DFT results

1. Ga2Al4P3Sb3 (P-4m2): PET-MAD-S 1.6+D3(BJ) (machine-learned potential) unit cell volume (12 atoms) 290.5 Å³, volume per atom 24.20 Å³
2. CsCl-type LuZn: CHGNet 0.3.0 (machine-learned potential) unit cell volume (Z = 1) 42.94 Å³, volume per atom 21.47 Å³